Formula	Space group	Method	Long-wavelength refractive index	Clamped-ion dielectric permittivity ε(∞)	Refractive index n (λ = 589 nm)	Long-wavelength birefringence	Birefringence Δn at 589 nm	Direct absorption edge (α = 1 μm⁻¹) [eV]
monoclinic Rb2LiNp2S6	C2/m	r²SCAN+rVV10 shifted to the HSE06 gap	2.66	7.07	2.53	1.020	0.372	1.00